Simulation summary

[DFT (r2SCAN)] CsCl-type NdCd: volume of the conventional unit cell = 56.72 Å³, number of atoms in the cell = 2, volume per atom = 28.36 Å³
[DFT (r2SCAN)] RuCo2PtAl4 (No. 123): volume of the conventional unit cell (8 atoms) = 100.9 Å³